## intermetallic HfBe2 (P6/mmm)
r²SCAN results
volume of the conventional unit cell (Z = 1): 39.15 Å³